Calculated properties

formula  space group  system  functional  remark  top zone-centre optical mode [cm-1]
hcp titanium  -  +1% uniaxial strain along [11-20]  MACE-MPA-0 (machine-learned potential)  without LO-TO splitting  115
Pd2Au3Sn2  C2/m  -  PET-OMat-S (machine-learned potential)  without LO-TO splitting  159
Ir2HfB2  I4/mmm  on the lattice of HfCo2B2  MACE-MPA-0 (machine-learned potential)  without LO-TO splitting  1032
ordered Ge1.5Si1.5C  Pmm2  -  DFT-PBEsol  without LO-TO splitting  614
Ga2AgLiSe3Te  P1  -  DFT-PBEsol  without LO-TO splitting  342
TaLaBa2O6  R-3  -3% biaxial strain in the (0001) plane, other dimensions held  r2SCAN+D3(BJ)-ATM  without LO-TO splitting  852
AuTi4C2Sb  P-6m2  -  PET-OMat-S (machine-learned potential)  without LO-TO splitting  595
ordered LiBa0.5Ca0.5Sb  P-3m1  -  DFT-HSE06  without LO-TO splitting  362
olivine-type MnMgGeO4  -  -  r2SCAN+U  without LO-TO splitting  787
LuLaS2  P4/mmm  -  MACE-MPA-0 (machine-learned potential)  without LO-TO splitting  286
SnZrSSe3  P3m1  at 1 GPa  HSE06+D3  without LO-TO splitting  321
ordered Cd0.75Zn0.25S0.25Te0.75  R3m  -1.5% biaxial strain in the (11-20) plane  DFT-r2SCAN  without LO-TO splitting  275
ordered In0.375Ga0.625Se0.625S0.375  P3m1  -  HSE06+D3(BJ)  without LO-TO splitting  331
BiCa4Te2Br  I4/mmm  at 0.5 GPa  MACE-MPA-0 (machine-learned potential)  without LO-TO splitting  172
KNb3O8  Cmcm  -  PBEsol, harmonic, on the crystal relaxed again in that  without LO-TO splitting  976
InAuCoSb  P2/m  -  SevenNet-0 (machine-learned potential)  without LO-TO splitting  197